Sr4PtZr3O12(001) surface (space group #2), outermost layer Sr2O2, subsurface 2 O, from the bulk band edges by HSE06 => surface electron affinity 0.90 eV
Cu2TeBr6 (space group #148), 2D form, 2 monolayers by PET-MAD-S 1.6+D3(BJ) (machine-learned potential) => cleavage energy 0.25 J/m²
InGa3AlP5 (space group #8) by r2SCAN-L => hole mass (harmonic mean over directions) 0.427 m_e
Cd4Te2SeS (space group #121), Sm_Cd by r2SCAN+rVV10 with HSE06 band edges (remark: 4f levels left out) => transition level above valence band (+1/0) 1.36 eV, transition level below conduction band (+1/0) 0.01 eV
Mg2Si (space group #225) by r2SCAN => band edge's slope at 300 K (conduction edge at a fixed lattice) -0.13 meV/K, band edge's zero point shift (conduction edge at a fixed lattice) -28 meV, band edge's shift at 300 K (conduction edge at a fixed lattice) -52 meV
orthorhombic FeTe2, F_Te, in the growth environment that most promotes this defect by r2SCAN with HSE06 band edges (remark: further charges may be stable) => formation energy with Fermi level at valence band top (charge +1) 2.80 eV, formation energy with Fermi level at valence band top (charge 0) 2.57 eV, formation energy with Fermi level at valence band top (charge -1) 3.15 eV, formation energy with Fermi level at valence band top (charge -2) 3.72 eV
RbCl (space group Pm-3m), at 300 K by r2SCAN+rVV10 => lattice thermal conductivity 1.6 W/(m K), isotopically pure lattice thermal conductivity 1.6 W/(m K), lattice thermal conductivity in 100 nm grains 1.1 W/(m K), lattice thermal diffusivity 1.2 mm²/s, isochoric heat capacity 1.38 MJ/(m³ K), heat capacity weighted anharmonic linewidth percent of frequency 5.8 [experimental value: RbCl (Fm-3m): thermal conductivity = 2.1 W/(m K) (273 K, sample pressed at 8000 atm)]
PbSnS3 (space group #12) by HSEsol => computed smallest direct gap 1.248 eV, hole mass (harmonic mean over directions) 0.573 m_e [experimental value: PbSnS3 (orthorhombic, Pnma): band gap = 1.05 eV]